Calculated properties

formula, space group, theory, optical reflectivity R at 450 nm [%], optical reflectivity R at 550 nm [%], optical reflectivity R at 633 nm [%], optical reflectivity R at 650 nm [%]
Ta3Mo5, No. 71, DFT-r2SCAN, 57, 57, 60, 61
La2Pd4Zn3Ge, No. 115, DFT-r2SCAN, 45, 59, 60, 61
BaCuF6, R-3m, DFT-r2SCAN, 16, 14, 13, 12
Tb2Ni2In, No. 65, DFT-r2SCAN, 50, 52, 57, 58